Computed values

| Formula | Space group | System | Method | Remark | Result |
|---|---|---|---|---|---|
| EuPdAt<sub>4</sub>O<sub>12</sub> | C2, No. 5 | - | r2SCAN | - | Drude plasma frequency 0.95 eV; v<sub>F</sub>,rms 1.10 ×10⁵ m/s; electrical resistivity times electron MFP 116 ×10⁻¹⁶ Ω m²; lowest plasma frequency ω<sub>p</sub> 0.52 eV; ω<sub>p</sub>,max 1.25 eV; resistivity–mean free path product along the best axis 75.4 ×10⁻¹⁶ Ω m² |
| Y2Rh3AuZn2 | P4/mmm | (110) surface | r²SCAN+rVV10 | - | surface energy per unit area 1.32 J/m² |
| HgZn<sub>4</sub>SeTe<sub>4</sub> | Cm, No. 8 | +1.5% biaxial strain parallel to (001), zero out-of-plane strain | HSE06 | - | min. optical phonon freq. at Γ (imag. as negative) 31.22 cm-1 |
| Pt<sub>2</sub>ThO<sub>4</sub>(112) slab | I4<sub>1</sub>/a, No. 88 | - | r2SCAN | may be polar | surface energy per unit area 1.30 J/m² |
| Y<sub>2</sub>MgZrO<sub>6</sub> | P2<sub>1</sub>/c, No. 14 | n-type conduction | r²SCAN with spin–orbit coupling | - | 900 K Seebeck coefficient when doped to 1e+18 carriers per cubic centimeter -709 μV/K; 900 K Seebeck coefficient when doped to 1e+19 carriers per cubic centimeter -511 μV/K; 900 K Seebeck coefficient when doped to 1e+20 carriers per cubic centimeter -316 μV/K; 900 K Seebeck coefficient when doped to 1e+21 carriers per cubic centimeter -143 μV/K |
| Ag<sub>6</sub>HgF<sub>12</sub> | R-3, No. 148 | - | r2SCAN | - | size of the spin moment per silver atom with spin-orbit interaction included 0.39 μ_B; size of the spin moment per fluorine atom with spin-orbit interaction included 0.12 μ_B; total spin mag. moment incl. SO coupling 3.91 μB per formula unit |
| orthorhombic Sr<sub>2</sub>Si | - | temp. 300 K | r2SCAN | - | κ<sub>L</sub> 1.5 W/(m·K); κ<sub>L</sub> (isotopically pure) 1.5 W/(m·K); κ<sub>ph</sub> with boundary scattering for 100 nm grains 1.2 W/(m·K); phonon thermal diffusivity D<sub>ph</sub> 1.3 mm²/s; constant-volume heat capacity 1.20 MJ/(m³ K); anharmonic phonon linewidth as a percentage of phonon frequency (weighted by heat capacity) 2.2 |
| Fe<sub>2</sub>MnAl | P4mm, No. 99 | - | r2SCAN | - | elastic constant C<sub>11</sub> 146 GPa; elastic constant C<sub>12</sub> 126 GPa; elastic constant C<sub>13</sub> 88.0 GPa; elastic constant C<sub>33</sub> 156 GPa; elastic constant C<sub>44</sub> 105 GPa; elastic constant C<sub>66</sub> 81.5 GPa |
| K<sub>2</sub>AgP | Cmcm, No. 63 | temp. 300 K | r²SCAN+rVV10 | - | phononic part of the thermal conductivity for heat flow along the crystallographic a axis 1.8 W/(m·K); lattice thermal conductivity along the b axis 1.7 W/(m·K); κ<sub>L</sub> along c 2.3 W/(m·K) |
| Zn3TeSe2 | Cc | Zn vacancy, site 4a at 0.02 0.24 0.5, in the growth that favours it most | r²SCAN+rVV10 with HSE06 band edges | - | defect formation energy ΔH<sub>D</sub>,q (q = +2, E<sub>F</sub> = E<sub>V</sub>) 2.26 eV; defect formation energy ΔH<sub>D</sub>,q (q = +1, E<sub>F</sub> = E<sub>V</sub>) 3.29 eV; defect formation energy ΔH<sub>D</sub>,q (q = 0, E<sub>F</sub> = E<sub>V</sub>) 2.37 eV; defect formation energy ΔH<sub>D</sub>,q (q = -2, E<sub>F</sub> = E<sub>V</sub>) 3.25 eV |
| MnNiPd2 | P4/mmm | - | r²SCAN with spin–orbit coupling | - | m<sub>L</sub>(Ni) with spins along the c direction 0.052 μ_B; local orbital moment on Ni for spin quantisation along the a axis 0.057 μ_B |
| PbZn<sub>7</sub>O<sub>8</sub> | P3m1, No. 156 | - | PBEsol | - | electron band mass 0.64 m₀ |
| Bi<sub>2</sub>Sn<sub>3</sub>Se<sub>6</sub> | R-3m, No. 166 | - | HSE06 with spin–orbit coupling | - | carrier concentration n = p in the undoped material at 300 K 2.4e+18 cm^-3; carrier concentration n = p in the undoped material at 600 K 1.9e+19 cm^-3; carrier concentration n = p in the undoped material at 900 K 5e+19 cm^-3 |
| Ba2IrCuO6 | I4/m | +3% biaxial strain in the (100) plane | MACE-MPA-0 (machine-learned potential) | - | volume 14.6 Å³/atom |
| PuTiF<sub>6</sub> | P-1, No. 2 | - | r²SCAN+U | - | V<sub>zz</sub> at the Ti nucleus 7.20 ×10²¹ V/m²; EFG asymmetry parameter η at the Ti site 0.35; absolute value of eQV_zz/h at the titanium nucleus 43.0 MHz; highest Ti NQR frequency 9.09 MHz |
| Ba<sub>4</sub>CdRe<sub>2</sub>O<sub>12</sub> | R3m, No. 160 | - | r2SCAN | - | hole eff. mass (ab plane) 6.4 m₀; hole mass parallel to the c-axis 16 m₀ |
| LaBiO<sub>3</sub> | R-3, No. 148 | n-type conduction | r²SCAN with spin–orbit coupling | - | max. power factor/τ (T = 300 K) 9.7 ×10¹⁰ W/(m K² s); max. power factor/τ (T = 600 K) 22 ×10¹⁰ W/(m K² s); max. power factor/τ (T = 900 K) 31 ×10¹⁰ W/(m K² s) |
| I-4 ZnIn2Se4(100) on I-42d CdGeAs2(100) | - | - | r²SCAN+rVV10 | - | work of interfacial separation 1.22 J/m²; shortest interatomic distance across the interface 2.44 Å; interface dipole Δ 0.94 eV |
| HfZrAg2Sn4 | P4mm | - | r2SCAN | - | formation energy from the elements -0.23 eV atom⁻¹ |
| BaCu<sub>2</sub>O<sub>2</sub> | I4<sub>1</sub>/amd, No. 141 | - | r2SCAN | - | compressive thermal stress along a per unit temperature rise in a fixed cell at 300 K 2.3 MPa/K; b-axis thermal pressure coefficient at 300 K 2.3 MPa/K; c-axis thermal pressure coefficient at 300 K 1.0 MPa/K |
| Pr<sub>5</sub>CuBi<sub>3</sub> | P6<sub>3</sub>/mcm, No. 193 | - | r²SCAN+rVV10 | - | minimum Pr–Cu interatomic distance 2.97 Å; minimum Pr–Bi interatomic distance 3.27 Å; shortest Pr–Pr distance 3.29 Å |
| Ni2RuPd | P4/mmm | - | r2SCAN | - | V<sub>zz</sub> at the Ni nucleus 0.59 ×10²¹ V/m²; EFG asymmetry parameter η at the Ni site 0.00; absolute value of eQV_zz/h at the nickel nucleus 2.31 MHz; highest Ni NQR frequency 1.15 MHz; V<sub>zz</sub> at the Ru nucleus -0.40 ×10²¹ V/m²; EFG asymmetry parameter η at the Ru site 0.00 |
| GaSbI | C2/m, No. 12 | - | r²SCAN+rVV10 | - | volume 36.1 Å³/atom |
| double perovskite Ba<sub>2</sub>YOsO<sub>6</sub> | - | - | r2SCAN | - | energy above the hull (EAH) 0.0 meV per atom; cohesive energy (E<sub>coh</sub>) 6.11 eV atom⁻¹; theoretical density 7.36 g/cm3; energy of formation including the spin-orbit interaction -2.777 eV atom⁻¹ |
| Rb<sub>3</sub>MnO<sub>3</sub> | P2<sub>1</sub>/c, No. 14 | - | r²SCAN+U | - | formation energy from the elements -1.66 eV atom⁻¹ |
| Ca3Ga2N4 | C2/c | interstitial Ga | r²SCAN with HSE06 band edges | - | E<sub>ZPL</sub> (electron capture, initial charge +2) 1.64 eV; reorganization energy for electron capture by the q = +2 defect 1.07 eV |
| Y2CoN2 | I4/mmm | double counting: following, bands: r2scan, kelvin: 600 | r²SCAN+DMFT at 600 K | - | magnetic-ion PDOS normalized to the total DOS at the poorer DMFT gap edge (0 when the gap is absent or determined by a wide band) 0.00 % |
| Zr<sub>5</sub>O<sub>2</sub> | C2/c, No. 15 | - | r²SCAN+rVV10 | - | shear modulus μ 81 GPa; E-modulus 206 GPa |
| Sr<sub>2</sub>NdTaO<sub>6</sub> | P2<sub>1</sub>/c, No. 14 | - | r2SCAN | - | formation energy from the elements -3.38 eV atom⁻¹ |
| InSe2 | C2/m | - | r²SCAN+rVV10 | - | formation energy from the elements -0.51 eV atom⁻¹ |
| PdNi<sub>4</sub>(110) slab | I4/m, No. 87 | 12.0 Å slab | r2SCAN | - | surface energy per unit area 2.47 J/m² |
| MgNb<sub>3</sub>O<sub>8</sub> | Cm, No. 8 | - | PBEsol+U | without LO-TO splitting | maximum zone-center phonon frequency (no LO-TO splitting) 910 cm-1 |